Calculated properties

According to DFT-r2SCAN, Y3Au2 on BeTe(001) has a specific interfacial energy of -0.96 J/m^2.

According to DFT-r2SCAN, TiGa3 on Cd2SeTe(110) has a specific interfacial energy of 0.96 J/m^2.